Simulation summary

PBEsol predicts that Th3Ru in Cmcm, #63 (wavelength: 633, thickness: 10) has a b* (yellowness/blueness) of 2, a metric chroma (C*) of 2, a solar-weighted absorptance of a planar surface of 27 %, a visible light transmittance of a film 10 nm thick of 16 %, a hyperbolic window width ΔE of 0.00 eV and a reflectance difference between polarizations at 633 nm of 10 points.